DFT results

Task: estimate the HSE06 hybrid DFT result for SrSnF4 (P4/nmm, #129).
Answer: theoretical E_g (direct) 4.54 eV, theoretical E_gap with SO coupling 4.27 eV and theoretical E_g^dir (with SOC) 4.53 eV